DFT (r2SCAN) run on AuZnGe (F-43m) finished: states at the Fermi level per eV per atom of its element (Au 5d) = 0.073, states at the Fermi level per eV per atom of its element (Zn 3d) = 0.009, states at the Fermi level per eV per atom of its element (Ge 4s) = 0.024, states at the Fermi level per eV per atom of its element (Ge 4p) = 0.50
DFT (r2SCAN) run on GaRu5Sc2Si2 (P4/mbm) finished: states at the Fermi level per eV per atom of its element (Sc 3d) = 0.32, states at the Fermi level per eV per atom of its element (Ru 4d) = 0.95, states at the Fermi level per eV per atom of its element (Ga 4s) = 0.013, states at the Fermi level per eV per atom of its element (Ga 4p) = 0.17, states at the Fermi level per eV per atom of its element (Si 3p) = 0.11
DFT (r2SCAN) run on Fe2MnAl (I4mm) finished: states at the Fermi level per eV per atom of its element (Fe 3d) = 0.85, states at the Fermi level per eV per atom of its element (Mn 3d) = 0.65, states at the Fermi level per eV per atom of its element (Al 3p) = 0.28
DFT (r2SCAN) run on SnGaCuNiLa (P4/nmm) finished: states at the Fermi level per eV per atom of its element (La 5d) = 0.84, states at the Fermi level per eV per atom of its element (La 4f) = 0.10, states at the Fermi level per eV per atom of its element (Ni 3d) = 0.60, states at the Fermi level per eV per atom of its element (Cu 3d) = 0.12, states at the Fermi level per eV per atom of its element (Ga 4s) = 0.046, states at the Fermi level per eV per atom of its element (Ga 4p) = 0.71
DFT (r2SCAN) run on CrTaB (Pnma) finished: states at the Fermi level per eV per atom of its element (Ta 5d) = 0.37, states at the Fermi level per eV per atom of its element (Cr 3d) = 0.63, states at the Fermi level per eV per atom of its element (B 2p) = 0.057
DFT (r2SCAN) run on BiAl2Au8 (C2/m) finished: states at the Fermi level per eV per atom of its element (Au 5d) = 0.071, states at the Fermi level per eV per atom of its element (Al 3p) = 0.28, states at the Fermi level per eV per atom of its element (Bi 6s) = 0.023, states at the Fermi level per eV per atom of its element (Bi 6p) = 0.53
r2SCAN+U+rVV10 run on CuPt2F12 (P-1) finished: states at the Fermi level per eV per atom of its element (Cu 3d) = 0.11, states at the Fermi level per eV per atom of its element (Pt 5d) = 1.50, states at the Fermi level per eV per atom of its element (F 2p) = 0.34
DFT (r2SCAN) run on Au2InAl (R-3m) finished: states at the Fermi level per eV per atom of its element (Au 5d) = 0.071, states at the Fermi level per eV per atom of its element (In 5s) = 0.13, states at the Fermi level per eV per atom of its element (In 5p) = 0.41, states at the Fermi level per eV per atom of its element (Al 3p) = 0.29
DFT (r2SCAN) run on LaPd3Pt2 (P6/mmm) finished: states at the Fermi level per eV per atom of its element (La 5d) = 0.18, states at the Fermi level per eV per atom of its element (La 4f) = 0.044, states at the Fermi level per eV per atom of its element (Pd 4d) = 0.89, states at the Fermi level per eV per atom of its element (Pt 5d) = 0.64
DFT (r2SCAN) run on ordered RhGa0.5Al0.5 (Pmma) finished: states at the Fermi level per eV per atom of its element (Rh 4d) = 0.35, states at the Fermi level per eV per atom of its element (Ga 4s) = 0.012, states at the Fermi level per eV per atom of its element (Ga 4p) = 0.15, states at the Fermi level per eV per atom of its element (Al 3p) = 0.13
DFT (r2SCAN) run on W2MoMnB4 (Pmm2) finished: states at the Fermi level per eV per atom of its element (W 5d) = 0.46, states at the Fermi level per eV per atom of its element (Mo 4d) = 0.48, states at the Fermi level per eV per atom of its element (Mn 3d) = 0.64, states at the Fermi level per eV per atom of its element (B 2p) = 0.074
DFT (r2SCAN) run on Ni5Fe4 (Immm) finished: states at the Fermi level per eV per atom of its element (Fe 3d) = 0.48, states at the Fermi level per eV per atom of its element (Ni 3d) = 0.66
DFT (r2SCAN) run on Mg11Ni4Ga9 (Cmmm) finished: states at the Fermi level per eV per atom of its element (Ni 3d) = 0.46, states at the Fermi level per eV per atom of its element (Ga 4s) = 0.082, states at the Fermi level per eV per atom of its element (Ga 4p) = 0.50
r2SCAN+rVV10 run on IrAgTe4 (P2/m) finished: states at the Fermi level per eV per atom of its element (Ag 4d) = 0.11, states at the Fermi level per eV per atom of its element (Ir 5d) = 0.20, states at the Fermi level per eV per atom of its element (Te 5s) = 0.011, states at the Fermi level per eV per atom of its element (Te 5p) = 0.30
DFT (r2SCAN) run on SnGaIrCa (Cmc21) finished: states at the Fermi level per eV per atom of its element (Ca 3d) = 0.29, states at the Fermi level per eV per atom of its element (Ir 5d) = 0.43, states at the Fermi level per eV per atom of its element (Ga 4s) = 0.053, states at the Fermi level per eV per atom of its element (Ga 4p) = 0.36, states at the Fermi level per eV per atom of its element (Sn 5s) = 0.034, states at the Fermi level per eV per atom of its element (Sn 5p) = 0.34
DFT (r2SCAN) run on AuTa2C (P63/mmc) finished: states at the Fermi level per eV per atom of its element (Ta 5d) = 0.70, states at the Fermi level per eV per atom of its element (Au 5d) = 0.16, states at the Fermi level per eV per atom of its element (C 2p) = 0.085